{"formula": "Sc3Ru2In3", "sg": "P-62m", "xc": "r2SCAN", "ΔEf [eV per atom]": -0.49}
{"formula": "CaNi2Ga9", "sg": "P6/mmm", "xc": "r2SCAN", "Ni 3d orbital occupancy per atom": 8.8, "centroid of the occupied Ni 3d PDOS (EF = 0) [eV]": -3.00, "Ga 4s orbital occupancy per atom": 1.1, "centroid of the occupied Ga 4s PDOS (EF = 0) [eV]": -6.67, "Ga 4p orbital occupancy per atom": 2.1, "centroid of the occupied Ga 4p PDOS (EF = 0) [eV]": -4.34}
{"formula": "HgAl2Te3S", "sg": "P1", "xc": "r2SCAN+rVV10", "principal component of the electric field gradient at the sulfur site [×10²¹ V/m²]": -7.30, "S-site field-gradient asymmetry parameter": 0.35, "unsigned quadrupole coupling constant (QCC) of S [MHz]": 12.3, "highest S NQR frequency [MHz]": 6.25}
{"formula": "Zn2MnO4", "sg": "P4322", "case": "at 300 K", "xc": "r2SCAN+U", "upper cut-off frequency enclosing 50% of the integrated spectral thermal conductivity κ(ω) for 100 nm grains [cm-1]": 73, "upper cut-off frequency enclosing 90% of the integrated spectral thermal conductivity κ(ω) for 100 nm grains [cm-1]": 176}
{"formula": "IrSF", "sg": "R3m", "xc": "r2SCAN+rVV10", "effective mass of holes in the a–b plane [m0]": 3.2, "hole effective mass along [001] [m0]": 0.44}
{"formula": "Rb2Se5", "sg": "P212121", "xc": "r2SCAN+rVV10", "slope of Eg versus pressure [meV/GPa]": -61.4, "calculated hydrostatic deformation potential of the gap (dE_g/dlnV) [eV]": 0.98, "calculated direct band gap deformation potential ∂Eg,dir/∂ln V [eV]": 0.41, "bulk modulus −V(∂P/∂V) [GPa]": 15.9}
{"formula": "LaNb3O9", "sg": "P21/m", "case": "electrons as charge carriers", "xc": "r2SCAN with spin–orbit coupling", "Seebeck coefficient S at T = 900 K and doping concentration 1e+18 cm⁻³ [μV K⁻¹]": -754, "Seebeck coefficient S at T = 900 K and doping concentration 1e+19 cm⁻³ [μV K⁻¹]": -556, "Seebeck coefficient S at T = 900 K and doping concentration 1e+20 cm⁻³ [μV K⁻¹]": -358, "Seebeck coefficient S at T = 900 K and doping concentration 1e+21 cm⁻³ [μV K⁻¹]": -169}
{"formula": "Y2AuCu", "sg": "Pmc21", "xc": "PET-MAD-S 1.6 (machine-learned potential)", "ΔEf [eV per atom]": -0.61}
{"formula": "Mg3RuPd2Ga3", "sg": "P-62m", "xc": "r2SCAN", "remark": "metallic, and in good metals electrons carry most of the heat", "B/G ratio": 2.49, "longitudinal sound velocity [km s⁻¹]": 4.87, "shear-wave speed cs [km s⁻¹]": 2.49, "mean acoustic wave velocity [km s⁻¹]": 2.79, "Debye temp. [K]": 329, "amorphous limit of the lattice thermal conductivity [W/(m·K)]": 0.86}
{"formula": "Sc4CoRh2", "sg": "R-3m", "xc": "r2SCAN", "shear elastic modulus [GPa]": 38.6, "Young's modulus of elasticity [GPa]": 103, "Poisson's ratio": 0.33, "density ρ [g/cc]": 5.77, "bulk modulus −V(∂P/∂V) [GPa]": 102, "elastic anisotropy index Aᵁ": 1.0}
{"formula": "Ge2Se3", "sg": "R-3m", "xc": "r2SCAN+rVV10", "closest Ge–Se contact distance [Å]": 2.57}
{"formula": "Ta2W3Ga", "sg": "Cmmm", "xc": "PET-OMAD-S (machine-learned potential)", "ΔEf [eV per atom]": 0.08}
{"formula": "RbAmS4", "sg": "P4/nbm", "xc": "r2SCAN+rVV10", "shortest S–S bond length [Å]": 2.09, "closest Am–S contact distance [Å]": 2.90, "closest Rb–S contact distance [Å]": 3.41}
{"formula": "K5UBr8", "sg": "I-4", "xc": "r2SCAN+U", "average atomic basin volume of potassium from Bader analysis [Å^3]": 21.8, "average atomic basin volume of uranium from Bader analysis [Å^3]": 22.9, "average atomic basin volume of bromine from Bader analysis [Å^3]": 40.4}
{"formula": "ScMg", "sg": "P4/nmm", "xc": "r2SCAN", "electron population outside the atomic regions per formula unit": 0.28}
{"formula": "Ba3Cd2Sb4", "sg": "C2/m", "case": "electrons", "xc": "r2SCAN with spin–orbit coupling", "remark": "The undoped crystal's own electrons and holes change the coefficient by 10 μV/K or more up to 10²⁰ per cm³ at 300 K, up to 10²⁰ at 600 K and up to 10²⁰ at 900 K, and the second set's often at heavier doping and lower temperature too. Those values hang on the overlap, and on giving electrons and holes the same relaxation time. r2SCAN can close a real gap. HSE06 gives these bands no gap", "Seebeck coefficient S at T = 900 K and doping concentration 1e+18 cm⁻³ [μV K⁻¹]": -14, "Seebeck coefficient S at T = 900 K and doping concentration 1e+19 cm⁻³ [μV K⁻¹]": -15, "Seebeck coefficient S at T = 900 K and doping concentration 1e+20 cm⁻³ [μV K⁻¹]": -26, "Seebeck coefficient S at T = 900 K and doping concentration 1e+21 cm⁻³ [μV K⁻¹]": -31}
{"formula": "NdCr4Al8(110) surface", "sg": "I4/mmm", "case": "2 Al termination above 2 Al and NdCr2", "xc": "r2SCAN", "electron work function [eV]": 4.49}
{"formula": "TiNb5Pt2", "sg": "P-4m2", "xc": "r2SCAN", "principal component of the electric field gradient at the titanium site [×10²¹ V/m²]": 0.36, "Ti-site field-gradient asymmetry parameter": 0.00, "unsigned quadrupole coupling constant (QCC) of Ti [MHz]": 2.13, "highest Ti NQR frequency [MHz]": 0.456}
{"formula": "Cu4VCl6F", "sg": "Cm", "xc": "r2SCAN+U", "volume [A^3/atom]": 21.1}
{"formula": "MgV5O12", "sg": "P1", "xc": "r2SCAN+U", "vibrational free energy at 50 K [meV/atom]": 74, "vibrational free energy at 100 K [meV/atom]": 72, "vibrational free energy at 200 K [meV/atom]": 63, "vibrational free energy at 298 K [meV/atom]": 47, "vibrational free energy at 600 K [meV/atom]": -36, "vibrational free energy at 1000 K [meV/atom]": -201}
{"formula": "Nb2IrCo3", "sg": "R-3m", "case": "on the lattice of Zr2IrCo3", "xc": "PBEsol+SOC", "electronic DOS in a window of about ±0.2 eV centered on the Fermi energy [states/eV per atom]": 1.627, "largest on-site spin moment [μ_B]": 0.643, "maximum on-site orbital magnetic moment (absolute value) [μ_B]": 0.043}
{"formula": "Sb4AlNAs4", "sg": "I-4", "case": "-0.5% uniaxial strain along [110]", "xc": "PBEsol", "lowest ω_opt(Γ) (< 0 if imaginary) [cm-1]": 49.09}
{"formula": "β-Ga2O3", "sg": "C2/m", "case": "Cl_O–C_O pair", "xc": "HSE06", "remark": "shallow levels aren't counted", "most negative thermodynamically stable charge state [e]": -1}
{"formula": "mullite-type Bi2Al4O9", "case": "Er_Bi defect, in the growth that favours it most", "xc": "r2SCAN with HSE06 band edges", "formation energy ΔEf with the Fermi level at the center of the bandgap [eV]": 1.31}